First-principles data

Ta2RuCo3Ni2 (Cmmm) / mBEEF / net magnetic moment μ 0.34 μB/atom